DFT results

r²SCAN predicts that the Mo-Co compound Mo6Co7 in R-3m, No. 166 (temp. 300 K) has a median MFP of heat-carrying phonons of 28 nm, a κ-weighted median phonon speed of 2.5 km s⁻¹ and a median relaxation time of heat-carrying phonons of 11 ps.
r2SCAN and r2SCAN+rVV10 predicts that P (elemental phosphorus) in Pm, No. 6 has an ε_inf of 7.81, a vibrational part of the static dielectric constant of 0.11, an optical index n of 2.79, a refractive index anisotropy (Δn) of 1.252, a reflectance R (hν < E_g) of 0.224 and an electronic contribution to the polarizability of 4.09 Å³ per formula unit. In the lab, P (I-43m) shows a refractive index of 2.1442 (at 589 nm, isotropic form). In the lab, P (black phosphorus, Cmce) shows a size of the birefringence of 0.245 (at 520 nm).